Computed values

1. Ti5In2Si2 in Cmce, No. 64: DFT-r2SCAN mean imaginary part of the interband dielectric function from 800 to 2500 nm 35
2. PuO(AsO4) in C2/c, No. 15: DFT-r2SCAN first-neighbor distance r(As–O) 1.68 Å, first-neighbor distance r(Pu–O) 2.04 Å
3. Cu2ScAlO4 in P-3m1: DFT-r2SCAN 11 component of the elastic stiffness tensor in Voigt notation 240 GPa, 12 component of the elastic stiffness tensor in Voigt notation 83.4 GPa, 13 component of the elastic stiffness tensor in Voigt notation 105 GPa, 33 component of the elastic stiffness tensor in Voigt notation 487 GPa, 44 component of the elastic stiffness tensor in Voigt notation 28.8 GPa, 14 component of the elastic stiffness tensor in Voigt notation -3.7 GPa
4. LiBaCeTe3 in Cmcm, No. 63: r²SCAN+rVV10 net magnetization 0.00 μ_B/atom
5. rock salt NdSb: r²SCAN+rVV10 11 component of the elastic stiffness tensor in Voigt notation 155 GPa, 12 component of the elastic stiffness tensor in Voigt notation 15.2 GPa, 44 component of the elastic stiffness tensor in Voigt notation 24.1 GPa
6. Mn2RuSn in I-4m2, No. 119: DFT-r2SCAN average Bader charge of Mn 0.49 e, average Bader charge of Ru -0.91 e, average Bader charge of Sn -0.08 e
7. K3MnCrO8 in R3m, No. 160: DFT-r2SCAN high-frequency dielectric constant ε_∞ 3.05, ionic dielectric constant 4.49, index of refraction 1.75, double refraction 0.143, sub-gap reflectivity R 0.074, electronic polarizability volume 19.6 Å³ per formula unit
8. Ca6Pd2Ge in P-62m, No. 189: MACE-MPA-0 (machine-learned potential) volume per atom 27.8 Å^3/atom
9. SrMgH4 in Cmc2_1, No. 36: DFT-r2SCAN size of the Mg NMR quadrupolar coupling C_Q 4.37 MHz, maximum magnesium nuclear quadrupole resonance (NQR) frequency 1.17 MHz
10. Sc2Fe2RuAl in Cmcm, No. 63, (021) face: DFT-r2SCAN γ_surf 1.93 J m-2
11. BaSrNi4Ge2 in P-6m2, No. 187: DFT-r2SCAN zz component of the Ba electric-field-gradient tensor in its principal axis system -22.3 ×10²¹ V/m², (V_xx − V_yy)/V_zz at the Ba site 0.00, size of the Ba NMR quadrupolar coupling C_Q 127 MHz, maximum barium nuclear quadrupole resonance (NQR) frequency 63.6 MHz, zz component of the Sr electric-field-gradient tensor in its principal axis system -9.00 ×10²¹ V/m², (V_xx − V_yy)/V_zz at the Sr site 0.00
12. TiO2-II, at 300 K: DFT-r2SCAN phonon frequency below which 50% of the heat is carried for a grain size of 100 nm 133 1/cm, phonon frequency below which 90% of the heat is carried for a grain size of 100 nm 348 1/cm
13. K2HgSnPo4 in I-42m, No. 121: r²SCAN+rVV10 CBM effective mass 0.19 m0
14. Ag3ClF2 in Pmmn, No. 59: r²SCAN shifted to the HSE06 gap calculated energy difference ΔE (absorption onset minus band gap) 1.82 eV, energy at which direct absorption first reaches 10 per micrometre 3.79 eV, direct contribution to the absorption coefficient at 589 nm 0.12 per μm, η_max of an ideal 0.5 μm thick solar cell (direct transitions only) 3.4 %
15. C22H16Cl2N6O4 in P-1, No. 2: DFT-HSE06 calculated minimum direct band gap 2.47 eV, calculated electronic band gap E_g with SOC included 2.33 eV
16. KTbS2 in R-3m, No. 166, V_S defect: r²SCAN+rVV10 with HSE06 band edges (remark: further charges may be stable) ZPL position for hole capture by a center of charge +1 1.81 eV, mean energy of the phonons coupled to hole capture by a centre of charge +1 22 meV
17. Cu2NiPbO4 in P2/m, No. 10: DFT-r2SCAN (remark: not the ground state) formation energy -0.85 eV per atom
18. Ta7BiP in C2/m, No. 12: r²SCAN+rVV10 volume per atom 19.2 Å^3/atom
19. Cd2ZnSeTeS in Cc: DFT-r2SCAN volume per atom 27.3 Å^3/atom
20. Tm5(BO3)2F9 in C2/c, No. 15: DFT-r2SCAN first-neighbor distance r(B–O) 1.36 Å, first-neighbor distance r(Tm–F) 2.16 Å
21. Tl4Y3PaTe8 in R-3m, No. 166: r²SCAN+rVV10 net magnetization 0.00 μ_B/atom
22. I4_1/amd ZrSiO4(100)/R-3m NaErS2(0001) heterointerface: r²SCAN+rVV10 with HSE06 band edges (remark: 4f levels left out) VBO (ZrSiO4 − NaErS2) -4.81 eV, CBO (ZrSiO4 − NaErS2) -1.46 eV
23. spinel Li2ZnCl4, free carriers (electrons): r²SCAN with spin–orbit coupling thermopower S with 1e+18 carriers/cm³ at 300 K -387 μV/K, thermopower S with 1e+19 carriers/cm³ at 300 K -199 μV/K, thermopower S with 1e+20 carriers/cm³ at 300 K -76 μV/K
24. Au3Ag8 in C2/m, No. 12, (100) face, 8.7 Å film: DFT-r2SCAN calculated band gap 0.00 eV